First-principles data

monoclinic MnPtS4 (C2/m)
functional: r²SCAN+rVV10
principal EFG component V_zz at the Mn site: 1.20 ×10²¹ V/m²
asymmetry parameter of the electric field gradient at Mn: 0.26
magnitude of e²qQ/h at the Mn site: 9.60 MHz
Mn NQR frequency ν_NQR (highest line): 2.84 MHz

Zn8Al (I4/mmm)
functional: r2SCAN
principal EFG component V_zz at the Al site: -0.05 ×10²¹ V/m²
asymmetry parameter of the electric field gradient at Al: 0.00
magnitude of e²qQ/h at the Al site: 0.181 MHz
Al NQR frequency ν_NQR (highest line): 0.054 MHz

monoclinic LaCuZn11 (C2/m)
functional: r2SCAN
principal EFG component V_zz at the La site: 5.50 ×10²¹ V/m²
asymmetry parameter of the electric field gradient at La: 0.41
magnitude of e²qQ/h at the La site: 27.4 MHz
La NQR frequency ν_NQR (highest line): 5.76 MHz
principal EFG component V_zz at the Cu site: -1.13 ×10²¹ V/m²
asymmetry parameter of the electric field gradient at Cu: 0.23

monoclinic Ba2CeAg2Se5 (C2/m)
functional: r²SCAN+rVV10
principal EFG component V_zz at the Ag site: 4.45 ×10²¹ V/m²
asymmetry parameter of the electric field gradient at Ag: 0.12
principal EFG component V_zz at the Ba site: 7.08 ×10²¹ V/m²
asymmetry parameter of the electric field gradient at Ba: 0.08
magnitude of e²qQ/h at the Ba site: 40.4 MHz
Ba NQR frequency ν_NQR (highest line): 20.2 MHz

monoclinic CuMnRuO6 (C2/c)
functional: r²SCAN+U
principal EFG component V_zz at the Cu site: -18.2 ×10²¹ V/m²
asymmetry parameter of the electric field gradient at Cu: 0.29
magnitude of e²qQ/h at the Cu site: 96.8 MHz
Cu NQR frequency ν_NQR (highest line): 49.1 MHz
principal EFG component V_zz at the Mn site: 0.47 ×10²¹ V/m²
asymmetry parameter of the electric field gradient at Mn: 0.91

orthorhombic Sr3BiO3Cl3 (Pnma)
functional: r2SCAN
principal EFG component V_zz at the Bi site: -65.1 ×10²¹ V/m²
asymmetry parameter of the electric field gradient at Bi: 0.16
magnitude of e²qQ/h at the Bi site: 664 MHz
Bi NQR frequency ν_NQR (highest line): 110 MHz

orthorhombic CsMnUS3 (Cmcm)
functional: r²SCAN+rVV10
principal EFG component V_zz at the Cs site: 7.04 ×10²¹ V/m²
asymmetry parameter of the electric field gradient at Cs: 0.35
magnitude of e²qQ/h at the Cs site: 0.584 MHz
Cs NQR frequency ν_NQR (highest line): 0.123 MHz
principal EFG component V_zz at the Mn site: -5.09 ×10²¹ V/m²
asymmetry parameter of the electric field gradient at Mn: 0.22

CaAg2Te2 (P-3m1)
functional: r²SCAN+rVV10
principal EFG component V_zz at the Ag site: -1.42 ×10²¹ V/m²
asymmetry parameter of the electric field gradient at Ag: 0.00
principal EFG component V_zz at the Ca site: 0.24 ×10²¹ V/m²
asymmetry parameter of the electric field gradient at Ca: 0.00
magnitude of e²qQ/h at the Ca site: 0.241 MHz
Ca NQR frequency ν_NQR (highest line): 0.052 MHz